Calculated properties

1. B-type Pm2O3, temperature: 1600: PET-OMat linear thermal expansivity α averaged over 300–1600 K in MD with a foundation potential 13.7 ppm/K, max-to-min spread Δα of the unit-cell axial expansivities between 300 and 1600 K in MD simulations using a universal potential 4.4 ppm/K